Simulation summary

1. 6R-TaSe2 (R3m): r2SCAN+rVV10 mean phonon frequency (Ta) 123 cm-1